r²SCAN gives MgRhIrAl in F-43m a bandgap calculated with spin–orbit coupling (SOC) of 0.00 eV.

r2SCAN+U+rVV10 gives Hg<sub>2</sub>V<sub>3</sub>Br<sub>8</sub> in #12 a bandgap calculated with spin–orbit coupling (SOC) of 0.00 eV.